Simulation summary

Compound	Space group	Functional	Result
Co4 Mn1 Th1	No. 186	DFT (r2SCAN)	volume of the unit cell (12 atoms) 176.8 Å³; volume per atom 14.73 Å³
1201-type TlSr2CoO5	No. 123	DFT (r2SCAN)	volume of the unit cell 121.4 Å³; number of formula units Z 1
ZrTa2TiSi4	Pmm2	DFT (PBE)	volume of the unit cell (8 atoms) 128.9 Å³
Cs4PtO4	C2/m	DFT (r2SCAN)	volume of the unit cell 439.5 Å³; number of formula units Z 2; volume per atom 24.42 Å³
Cs2 Cu3 F12 Li1	No. 166	DFT (r2SCAN)	volume of the unit cell (hexagonal axes) 778.1 Å³; number of atoms in the cell 54; volume per atom 14.41 Å³
hcp Co	P63/mmc	DFT (PBE)	volume of the unit cell 21.70 Å³; number of atoms in the cell 2
Ge1 Sb2 Se4	No. 119	DFT (PBE)	volume of the unit cell (Z = 2) 372.2 Å³
Li4 Ni1 Zn3	No. 123	BEEF-vdW	volume of the unit cell 113.4 Å³; number of formula units Z 1
MgGeO3	P4mm	r²SCAN+D3(BJ)	volume of the unit cell (Z = 1) 55.38 Å³
ferroelectric LiNbO3	R3c	DFT (PBEsol)	volume of the unit cell (hexagonal axes, 30 atoms) 315.6 Å³
(NF3)(CF4)	R3m	r²SCAN+rVV10	volume of the unit cell (hexagonal axes) 374.2 Å³; number of formula units Z 3
Ga5 Pd1	No. 140	DFT (PBEsol)	volume of the unit cell 405.1 Å³; number of atoms in the cell 24
I6 Na1 Rb2 Tl1	No. 148	DFT (r2SCAN)	volume of the unit cell (hexagonal axes) 1318 Å³; number of formula units Z 3; volume per atom 43.92 Å³
La5 Si4	No. 12	PET-OMAD-S (machine-learned potential)	volume of the unit cell 460.8 Å³; number of formula units Z 2
Al5 Mn4 Ru1	No. 83	DFT (r2SCAN)	volume of the unit cell (Z = 1) 138.6 Å³
Al2 C2 Ta3 Ti1	No. 156	DFT (PBEsol)	volume of the unit cell 111.7 Å³; number of atoms in the cell 8
Ge1 In2 N4 Zn1	No. 7	r²SCAN+rVV10	volume of the unit cell (Z = 2) 211.5 Å³
Cs2AgF4	Cmce	DFT (PBE)	volume of the unit cell 636.2 Å³; number of atoms in the cell 28
Ba1 S1 Sn1 Te1	No. 25	DFT (PBEsol)	volume of the unit cell (Z = 2) 264.5 Å³
Au6InAl	P4/mmm	hybrid DFT (HSE06)	volume of the unit cell 141.3 Å³; number of formula units Z 1
Hf2CAs	P63/mmc	DFT (PBEsol)	volume of the unit cell (Z = 2) 123.9 Å³
Fe3 Sn1	No. 221	DFT (r2SCAN)	volume of the unit cell (Z = 1) 55.96 Å³
Au1 Sc2 Zn1	No. 123	DFT (r2SCAN)	volume of the unit cell 75.60 Å³; number of formula units Z 1; volume per atom 18.90 Å³
Na3Ga3Sb4	I-43d	DFT (r2SCAN)	volume of the unit cell 998.0 Å³; number of formula units Z 4
Al2 B2 Ca1 O7	No. 167	r²SCANh	volume of the unit cell (hexagonal axes) 934.6 Å³; number of formula units Z 6
Al3 S2	No. 166	hybrid DFT (HSE06)	volume of the unit cell (hexagonal axes, 15 atoms) 253.9 Å³
Hg1 Se3 Zn2	No. 5	DFT (r2SCAN)	volume of the unit cell (Z = 2) 272.5 Å³; volume per atom 22.71 Å³
Mn7 O12 Si1	No. 142	DFT (LDA)	volume of the unit cell 1558 Å³; number of formula units Z 8
BaSr2Ti3O9	P4/mmm	DFT (PBEsol)	volume of the unit cell (Z = 1) 180.4 Å³
Cd3 Mg1 Se6 Zn2	No. 156	WC	volume of the unit cell (Z = 1) 309.9 Å³
Br2 I2 Na2 Zn1	No. 1	DFT (PBEsol)	volume of the unit cell (7 atoms) 253.7 Å³
Al1 Ga1 S1 Se1 Te1	No. 1	DFT (r2SCAN)	volume of the unit cell 536.2 Å³; number of formula units Z 4; volume per atom 26.81 Å³